Simulation summary

formula & space group & case & method & remark & result \\
\hline
TlTa3O12Se2 & #164 & - & r2SCAN meta-GGA & - & E_form -2.18 eV atom⁻¹ \\
V12PdCa3O32 & #2 & - & HSE06 hybrid DFT & the magnetic order is undecided & maximum atomic magnetic moment μ_max 0.77 μB; μ_0M 0.07 T; energy advantage of parallel spin alignment over the best alternative arrangement 0.0 meV per magnetic atom \\
BiIn5Ca2 & #55 & - & the RPA on formation and cohesion (on r2SCAN's orbitals) & - & cohesive energy E_coh from ACFDT-RPA 2.59 eV atom⁻¹ \\
Zr3Te2 & I4/mmm & - & r2SCAN+rVV10 & - & G 37.8 GPa; E-modulus 91.6 GPa; Poisson ratio (ν) 0.21; ρ_calc 6.86 g/cm^3; bulk modulus 41.9 GPa; universal elastic anisotropy (A_U) 2.4 \\
C12H11ClN4O & #2 & - & HSE06 hybrid DFT & - & calculated band gap 3.60 eV \\
PdSiSe3 & #12 & electron transport & HSE06 with spin–orbit coupling & - & thermoelectric power at 900 K and a carrier density of 1e+18 cm⁻³ -641 μV/K; thermoelectric power at 900 K and a carrier density of 1e+19 cm⁻³ -443 μV/K; thermoelectric power at 900 K and a carrier density of 1e+20 cm⁻³ -254 μV/K; thermoelectric power at 900 K and a carrier density of 1e+21 cm⁻³ -110 μV/K \\
AuHgCuSiS4 & #82 & - & r2SCAN meta-GGA & - & ρ_calc 6.25 g/cm^3; energy relative to the most stable decomposition products 87 meV/atom; E_coh 3.40 eV atom⁻¹ \\
HfMn4In & F-43m & - & r2SCAN meta-GGA & - & average QTAIM atomic volume of Hf 16.0 Å3; average QTAIM atomic volume of Mn 15.0 Å3; average QTAIM atomic volume of In 20.6 Å3 \\
La4AsTe2Se & P2/m & - & r2SCAN+rVV10 & - & Se-4p N(E_F) per eV per Se atom 0.042 \\
Al0.1875Ga0.8125N/Al0.375Ga0.625N on AlN(0001) & - & - & HSE06 with spin–orbit coupling & - & CBM of Al0.375Ga0.625N relative to Al0.1875Ga0.8125N 0.287 eV; calculated band gap E_g of Al0.1875Ga0.8125N 3.693 eV; calculated band gap E_g of Al0.375Ga0.625N 4.133 eV \\
MoHfKCsN4 & #198 & temperature: 300 & Boltzmann equation in r2SCAN & - & average κ_L at 300 K (BTE, r2SCAN) 1.12 W/m-K; lattice thermal conductivity along the least conductive direction at 300 K (BTE, r2SCAN) 1.12 W/m-K; anisotropy factor κ_lat(max)/κ_lat(min) at T = 300 K from the BTE with the r2SCAN meta-GGA 1.00; ⟨Γ/ω⟩ (phonon BTE, r2SCAN, 300 K) 3.91 %; relative coherence contribution to the lattice thermal conductivity at 300 K (BTE, r2SCAN) 38.08 % \\
ScCaF5 & #15 & - & r2SCAN meta-GGA & - & strongest IR peak position 503 1/cm; infrared intensity I_IR of the strongest IR-active phonon 790 km/mol; total infrared absorption intensity 2679 km/mol; maximum polar LO phonon wavenumber 674 1/cm \\
InZnAu4Mg2 & #166 & - & r2SCAN meta-GGA & - & unscreened Drude plasma frequency ħω_p 8.12 eV; lowest bare plasma energy over all polarisations 7.96 eV; −ε′/ε″ (633 nm) 0.98; solar absorptance α_s (opaque) 18 %; T_vis of a 10 nm film 17 %; spectral extent of optical hyperbolicity 0.00 eV \\
BiSiSe3 & R-3 & - & r2SCAN+rVV10 & - & coefficient of thermal expansion (CTE) in the a direction at 300 K 8.5 10⁻⁶/K; coefficient of linear thermal expansion (CLTE) parallel to b at 300 K 8.5 10⁻⁶/K; c-axis CTE at 300 K 19.5 10⁻⁶/K \\
AlAgLa4 & #11 & - & r2SCAN meta-GGA & - & interband ε_2 at 3 eV 9.6; interband ε_2 at 5 eV 4.1 \\
RhAg3Cu4 & P2/m & +0.8% biaxial strain in the (001) plane & DFT (PBEsol) & - & electronic density of states near the Fermi level (within about 0.2 eV) 0.477 states/eV per atom; strain energy 1.547 meV/atom; half-trace of the in-plane stress tensor (compression negative) 2.144 GPa \\
SnInO4 & I-4m2 & -3.6% biaxial strain in the (110) plane, other dimensions held & r2SCAN+rVV10 & - & electronic density of states near the Fermi level (within about 0.2 eV) 0.937 states/eV per atom \\
Al4CdN4Te & #160 & - & DFT (PBEsol) & - & lowest q = 0 optical phonon frequency ν_opt (minus sign if imaginary) 29.25 1/cm \\
PoS2 & #164 & - & HSE06+D3 & - & net magnetic moment μ 0.00 μB/atom \\
MoV2WSe8 & #8 & - & r2SCAN+D3(BJ) & doubtful: it includes the strain energy of another functional's geometry & E_form -0.74 eV atom⁻¹ \\
Al3FeO6 & #187 & - & HSE06 hybrid DFT & - & calculated smallest direct band-gap energy E_g,dir 3.21 eV \\
TlGeVTe3 & P21/m & - & r2SCAN+rVV10 & - & E_form -0.33 eV atom⁻¹ \\
amorphous Si0.8Ti0.2O1.71N0.19/GaSb gate stack & - & - & r2SCAN with hybrid band edges & a learned potential made the glass; this method failed its lab check & conduction band offset (CBO, Si0.8Ti0.2O1.71N0.19 relative to GaSb) 2.728 eV; valence band offset (VBO, barrier for holes) 3.629 eV \\
FeSi-type OsSi & P213 & - & r2SCAN meta-GGA & - & EFG tensor eigenvalue V_zz for Si -3.86 ×10²¹ V/m²; Si quadrupolar asymmetry parameter η_Q 0.00 \\
SrCaS2 & P4/nmm & at 300 K & r2SCAN+rVV10 & - & frequency at 50% cumulative lattice thermal conductivity for 100 nm grains 98 1/cm; frequency at 90% cumulative lattice thermal conductivity for 100 nm grains 164 1/cm \\
LiRbH2Br2Cl2 & #1 & - & PET-MAD-S 1.6 (machine-learned potential) & - & V/N 25.5 A^3/atom \\
CuPtNiSc & #47 & (010) face, NiCu termination above ScPt & r2SCAN meta-GGA & - & vacuum work function 4.28 eV \\
Bi4PtNi & #14 & - & r2SCAN+rVV10 & - & real dielectric function ε_1(633 nm) -11; imaginary relative permittivity (2nk) at 633 nm 34 \\
NbS2F2 & #2 & - & r2SCAN+rVV10 & - & B/G 1.78; longitudinal wave speed c_L 4.36 km s⁻¹; shear-wave speed c_s 2.47 km s⁻¹; mean sound speed 2.74 km s⁻¹; Debye temperature (Θ_D) 321 K; κ_min 0.80 W/m-K \\
AlAu2Sc & #63 & - & r2SCAN meta-GGA & - & E_form -0.72 eV atom⁻¹ \\
Mg4Pd5Cu & P4/mmm & - & r2SCAN meta-GGA & - & NN Pd–Cu separation 2.63 Å; NN Mg–Pd separation 2.69 Å \\
VCrO3 & #161 & - & r2SCAN+U & - & G 106 GPa; E-modulus 275 GPa; Poisson ratio (ν) 0.30; ρ_calc 5.05 g/cm^3; bulk modulus 229 GPa; universal elastic anisotropy (A_U) 0.05 \\